DFT results

| compound | space group | method | remark | result |
|---|---|---|---|---|
| orthorhombic Li2Ca2Sn3 | Cmcm, no. 63 | DFT (r2SCAN) | - | modulus of elasticity in shear 21 GPa; tensile modulus 53 GPa |
| hexagonal Zr4GeC3 | P6_3/mmc, no. 194 | DFT (r2SCAN) | - | bare conduction-electron plasma energy Ep 4.21 eV; lowest unscreened intraband plasma energy over electric-field directions 3.86 eV; energy of the lowest-lying plasmon 19.45 eV; αs (opaque sample) 47 %; T_lum (film thickness 10 nm) 27 %; hyperbolic window width 0.00 eV |
| tetragonal In3Ga5Sb8 | I-4m2, no. 119 | hybrid DFT (HSE06) | - | computed energy band gap 0.4 eV |
| Pd3Sn on InP(001) | - | r2SCAN with HSE06 band edges | this method failed its lab check | barrier height ΦBn 0.18 eV; barrier height ΦBp 1.16 eV |